DFT results

Formula & Symmetry & Case & Theory & Remark & Result \\
\hline
Al$_5$Fe$_6$Nb & P2/m & double counting: fixed, bands: pbesol, kelvin: 600 & PBEsol+DMFT at 600 K with a fixed double counting, paramagnetic & - & PM-state E$_{gap}$ (DMFT) 0.0 eV; DMFT mass enhancement 1/Z 2.10; DMFT electronic specific heat coefficient per formula unit 70.4 mJ/(mol K²); largest long-lived local moment of the paramagnet along a single axis from dynamical mean-field theory 0.85 Bohr magnetons; largest equal-time local moment along one axis in DMFT 1.89 Bohr magnetons \\
C$_{22}$H$_{18}$CuLu$_2$N$_2$O$_{18}$ & P$\bar{1}$ & (01$\bar{2}$) slab, outermost layer 2 H, subsurface H (out of HO), half a layer of C, O (out of HO), O and C$_3$H & r²SCAN+rVV10 & - & surface energy 0.27 J/m² \\
Mn$_3$P$_4$O$_{14}$ & P$\bar{1}$ & - & HSE06 hybrid DFT & - & highest Mn on-site moment magnitude within atom-centered spheres 3.74 Bohr magnetons \\
Ga$_3$IrLa$_3$Ge$_2$ & P$\bar{6}$2m & - & r2SCAN meta-GGA & - & formation enthalpy -0.84 eV/atom \\
Sn2O(SO4) & P-421c & interstitial Cu & r²SCAN with HSE06 band edges & further charges may be stable & zero-phonon transition energy for hole capture by the q = -1 defect 2.66 eV; structural relaxation energy after a defect of charge -1 captures a hole 0.86 eV; average phonon energy ⟨ħω⟩ for hole trapping at a defect of charge -1 44 meV; classical nonradiative hole-trapping barrier (defect charge -1 before capture) 0.93 eV; emission maximum assuming radiative hole capture by a center of charge -1 1.80 eV; luminescence band width at 300 K for capture of a hole by the defect with charge -1 0.55 eV \\
Mg4HgO5 & I4/m & - & TPSSh & - & theoretical band-gap energy 1.62 eV \\
orthorhombic yttrium tungstate & - & - & r2SCAN meta-GGA & - & mean on-site interatomic force constant (IFC) for Y 225 N/m; mean on-site interatomic force constant (IFC) for W 1101 N/m; mean on-site interatomic force constant (IFC) for O 281 N/m \\
sinoite (disilicon dinitride oxide) & - & point defect Mo$_{i}$, in the growth environment that most promotes this defect & r²SCAN with HSE06 band edges & further charges may be stable & formation energy with the Fermi level at midgap 6.50 eV \\
Ag$_2$Ca & Imma & - & r2SCAN meta-GGA & - & root-mean-square displacement of Ca along one axis at 298 K 0.122 Å; root-mean-square displacement of Ag along one axis at 298 K 0.131 Å \\
EuCs$_2$Br$_2$Cl$_2$ & I4/mmm & - & r²SCAN+rVV10 & - & ΔE$_{hull}$ 22 meV atom⁻¹; E$_{coh}$ per atom 3.73 eV/atom; density ρ 3.89 g/cm³ \\
InTeSe$_3$ & P2$_1$/m & - & r²SCAN+rVV10 & has imaginary modes & largest imaginary phonon frequency -112 cm⁻¹ \\
Co$_2$LaGeP & I4mm & - & r2SCAN meta-GGA & - & mean Co spin magnetic moment including the spin polarization it induces 0.87 Bohr magnetons \\
Bi$_2$GaHf$_6$ & P$\bar{6}$2m & - & PBEsol+SOC & - & maximum phonon energy 35 meV \\
LaIn2Bi3 & Cmmm & - & r²SCAN+rVV10 & - & minimum lanthanum–indium bond distance d$_{min}$ 3.31 Å; minimum indium–bismuth bond distance d$_{min}$ 3.40 Å; minimum lanthanum–bismuth bond distance d$_{min}$ 3.40 Å; d$_{NN}$(In–In) 3.44 Å \\
Ru$_2$Sr$_2$Ge$_2$C & C2/m & - & r2SCAN meta-GGA & - & intensity reflection coefficient at 450 nm 42 %; intensity reflection coefficient at 550 nm 41 %; intensity reflection coefficient at 633 nm 43 %; intensity reflection coefficient at 650 nm 43 % \\
Sn$_2$Zn$_2$Sb$_3$P & C2 & conduction electrons & HSE06+SOC & - & (S²σ/τ)_max at T = 300 K subject to abs(S) ≥ 100 μV/K 4.4 ×10¹⁰ W/(m K² s); (S²σ/τ)_max at T = 600 K subject to abs(S) ≥ 100 μV/K 23 ×10¹⁰ W/(m K² s); (S²σ/τ)_max at T = 900 K subject to abs(S) ≥ 100 μV/K 63 ×10¹⁰ W/(m K² s) \\